Simulation summary

Rb2UO2S2 [C2/m] / r²SCAN with spin–orbit coupling / SOC-induced valence-band spin splitting 0.00 meV / valence-band spin-splitting constant 0.00 eV Å / conduction band spin-splitting energy 0.00 meV / SOC-induced spin-splitting parameter α (conduction band) 0.00 eV Å
KClF6 [R-3] / r²SCAN with spin–orbit coupling / SOC-induced valence-band spin splitting 0.00 meV / valence-band spin-splitting constant 0.00 eV Å / conduction band spin-splitting energy 0.00 meV / SOC-induced spin-splitting parameter α (conduction band) 0.00 eV Å
C8H12O6P2 [P21/c] / r²SCAN with spin–orbit coupling / SOC-induced valence-band spin splitting 0.00 meV / valence-band spin-splitting constant 0.00 eV Å / conduction band spin-splitting energy 0.00 meV / SOC-induced spin-splitting parameter α (conduction band) 0.00 eV Å
K2CdCl3F [Immm] / r²SCAN with spin–orbit coupling / SOC-induced valence-band spin splitting 0.00 meV / valence-band spin-splitting constant 0.00 eV Å / conduction band spin-splitting energy 0.00 meV / SOC-induced spin-splitting parameter α (conduction band) 0.00 eV Å